First-principles data

formula  symmetry  case  theory  remark  result
Bi$_{14}$O$_{16}$(SeO$_4$)$_5$  No. 5  oxygen self-interstitial  DD-RSH-CAM  -  transition level above valence band (+1/0) 1.79 eV; transition level below conduction band (+1/0) 2.95 eV; transition level above valence band (0/-2) 2.29 eV; transition level below conduction band (0/-2) 2.45 eV
melt-quenched amorphous LaSiO (atomic ratio La:Si:O = 18.2:18.2:63.6)  -  nitrogen substitutional on oxygen, mean over sites  r2SCAN  the same calculation in HSE06 failed its lab check; a learned potential made the glass  transition level above valence band (+1/0) 1.03 eV; transition level above valence band (0/-1) 1.40 eV; transition level above valence band (+1/-1) 1.22 eV
3R-copper aluminum dioxide  -  interstitial hydrogen  r²SCAN with HSE06 band edges  -  transition level above valence band (0/-1) 2.46 eV; transition level below conduction band (0/-1) 1.02 eV
NaCa$_2$IO$_6$  No. 14  sodium-on-calcium antisite defect  r²SCAN with HSE06 band edges  further charges may be stable  transition level above valence band (0/-1) 1.48 eV; transition level below conduction band (0/-1) 3.41 eV
SiS$_2$ (silicon(IV) sulfide)  No. 14  sulfur-on-silicon antisite defect  r²SCAN+rVV10 with HSE06 band edges  -  transition level above valence band (+2/+1) 0.77 eV; transition level below conduction band (+2/+1) 3.31 eV; transition level above valence band (0/-1) 2.56 eV; transition level below conduction band (0/-1) 1.53 eV; transition level above valence band (-1/-2) 2.67 eV; transition level below conduction band (-1/-2) 1.41 eV
paralaurionite (lead chloride hydroxide)  -  nitrogen substitutional on oxygen  r²SCAN+rVV10 with HSE06 band edges  -  transition level above valence band (+2/+1) 0.94 eV; transition level below conduction band (+2/+1) 2.85 eV; transition level above valence band (+1/0) 1.10 eV; transition level below conduction band (+1/0) 2.68 eV; transition level above valence band (0/-1) 1.14 eV; transition level below conduction band (0/-1) 2.65 eV
ordered Hg$_{0.5}$Zn$_{0.5}$Se  No. 122  mercury self-interstitial  HSE06  further charges may be stable  transition level above valence band (+2/+1) 0.98 eV; transition level below conduction band (+2/+1) 0.02 eV; transition level above valence band (+1/0) 1.00 eV; transition level below conduction band (+1/0) 0.00 eV
Ca$_2$PdO$_4$  No. 55  palladium-on-calcium antisite defect  HSE06  further charges may be stable  transition level above valence band (+1/0) 1.31 eV; transition level below conduction band (+1/0) 1.13 eV
FeSi2  Cmce  Fe vacancy, site 8f at 0 0.19 0.19  r²SCAN with HSE06 band edges  -  transition level above valence band (+1/0) 0.63 eV; transition level below conduction band (+1/0) 0.96 eV
Cu2ZnIn2S5  Cm  Al on Zn's site  DD-RSH-CAM  -  transition level above valence band (+1/0) 1.65 eV; transition level below conduction band (+1/0) 0.02 eV
1T-hafnium(IV) sulfide  No. 164  interstitial hydrogen  r²SCAN+rVV10 with HSE06 band edges  -  transition level above valence band (+1/-1) 1.60 eV; transition level below conduction band (+1/-1) 0.25 eV
K1 P3 Zn4  R-3m, #166  Li incorporated on the Zn sublattice (Li_Zn), site 6c at 0 0 0.2  r²SCAN with HSE06 band edges  -  transition level above valence band (0/-1) 0.01 eV; transition level below conduction band (0/-1) 1.19 eV
C$_6$H$_4$CsNO$_3$  No. 14  fluorine substitutional on oxygen, site 4e at 0.14 0.49 0.16  HSE06  -  transition level above valence band (+1/0) 2.03 eV; transition level below conduction band (+1/0) 1.74 eV
bixbyite diindium trioxide  -  magnesium substitutional on indium next to a molybdenum substitutional on indium  PBE0  -  transition level above valence band (+2/+1) 2.34 eV
ordered Sc$_{0.5}$Al$_{0.5}$N  No. 26  nitrogen vacancy, site 2a at 0 0.18 0.56  HSE06  -  transition level above valence band (0/-1) 3.18 eV; transition level below conduction band (0/-1) 1.04 eV
RbLiHfS$_3$  No. 63  magnesium substitutional on lithium  r²SCAN with HSE06 band edges  further charges may be stable  transition level above valence band (+1/0) 2.50 eV; transition level below conduction band (+1/0) 0.02 eV